CrAl6 (space group No. 63)
functional: r2SCAN
average atomic basin volume of chromium from Bader analysis: 22.7 Å³
average atomic basin volume of aluminum from Bader analysis: 14.5 Å³

CsMgBi (space group No. 129), (100)-oriented surface, 12.5 Å thin film
functional: PBEsol
average distance from each atom to its closest neighbor: 3.209 angstrom
height difference between the highest and lowest nuclei in the film: 10.55 angstrom
min. internuclear distance: 2.846 angstrom

Au2CuSbSe4 (space group No. 121)
functional: MACE-MPA-0 (machine-learned potential)
lowest optical phonon frequency at Γ (imaginary shown as negative): 15.52 cm^-1

Tl2GaPuBr6 (space group P21/c)
functional: r²SCAN+U
heat of formation: -1.30 eV per atom